DFT results

Compound & Space group & Method & Resistivity times mean free path along worst axis [×10⁻¹⁶ Ω m²] & Spin polarisation of current [%] \\
\hline
monoclinic Sr$_{4}$GeBi & C2/c & DFT-r2SCAN & 868 & 6 \\